DFT results

According to rSCAN, YAlN2 (space group P4/mmm) has a cell volume V of 48.10 Å³, a number of formula units Z of 1 and a volume per atom of 12.02 Å³.